Crystal & Symmetry & Method & Result \\
\hline
Ga5AlAs4Sb2 & P3m1 & DFT-PBEsol & shear modulus (Hill average) 34.67 GPa; Young's modulus (Hill average) 87.48 GPa; elastic constant C11 111.1 GPa; elastic constant C12 43.81 GPa; elastic constant C13 27.18 GPa; elastic constant C33 132.3 GPa \\
Sr2LaTaO6 & C2/m & SevenNet-0 (machine-learned potential) & shear modulus (Hill average) 47.70 GPa; Young's modulus (Hill average) 126.4 GPa; Poisson's ratio (Hill average) 0.325; longitudinal speed of sound in a polycrystal 5.392 km/s; transverse speed of sound in a polycrystal 2.746 km/s; elastic Debye temperature 367.3 K \\
tetragonal ZnAgPO$_{4}$ & I-4, #82 & DFT-PBEsol & shear modulus (Hill average) 19.31 GPa; Young's modulus (Hill average) 52.05 GPa; elastic constant C11 95.59 GPa; elastic constant C12 69.83 GPa; elastic constant C13 44.15 GPa \\
orthorhombic VNiCoSi$_{3}$ & I2$_{1}$2$_{1}$2$_{1}$, #24 & PET-OMat-S (machine-learned potential) & shear modulus (Hill average) 73.31 GPa; Young's modulus (Hill average) 190.4 GPa; highest zone-centre vibration of the computed cell 396.5 cm⁻¹; energy of mixing from Co2VSi3 and Ni2VSi3 in the P-4m2 structure -24.59 meV/atom; Poisson's ratio (Hill average) 0.298; longitudinal speed of sound in a polycrystal 6.951 km/s \\